| crystal | symmetry | theory | result |
|---|---|---|---|
| CaMgPb | P4/nmm | PBE | volume of the conventional unit cell (Z = 2) 173.1 Å³ |
| MoReC2S2 | P2/m | LDA | unit cell volume 82.12 Å³; number of formula units Z 1 |
| La2Lu2S4TeSe | C2 | rev-vdW-DF2 | volume of the unit cell 608.6 Å³; number of formula units Z 2 |
| MgBi2F8 | C2/m | HSE06+D3(BJ) | unit cell volume (22 atoms) 309.8 Å³ |
| Zn3S2Se | P3m1 | PBE | unit cell volume (Z = 1) 128.4 Å³ |
| CuMg2InS4 | Pmn2_1 | HSE06 | unit cell volume 354.7 Å³; number of atoms in the cell 16 |
| K2HfCl2F4 | C2/m | r²SCAN | cell volume (Z = 2) 367.9 Å³; volume per atom 20.44 Å³ |
| Pr2CuO4 | I4/mmm | PBEsol | conventional cell volume (Z = 2) 179.0 Å³; volume per atom 12.79 Å³ |
| In4AlP5 | I-4 | SevenNet-0 (machine-learned potential) | unit cell volume 503.3 Å³; number of formula units Z 2 |
| ordered Cs0.5Rb0.5KPtTe2 | C2 | PET-OMat-S (machine-learned potential) | unit cell volume (20 atoms) 722.2 Å³ |
| AgSbTe2 | P4/mmm | r²SCAN+rVV10 | unit cell volume (4 atoms) 111.3 Å³; volume per atom 27.83 Å³ |
| RbLi5H4At2 | C222 | PET-MAD-S 1.6 (machine-learned potential) | volume of the conventional unit cell 444.1 Å³; number of formula units Z 2 |
| VGeSi | I4mm | LDA | unit-cell volume 78.80 Å³; number of atoms in the cell 6 |
| TaVN2 | Pmm2 | PBE | volume of the unit cell (Z = 1) 39.59 Å³ |
| YGeTaO6 | P-31m | SCAN+rVV10 | volume of the unit cell (18 atoms) 218.1 Å³ |
| Ga2Te3 | Cc | r²SCAN | cell volume (20 atoms) 645.8 Å³ |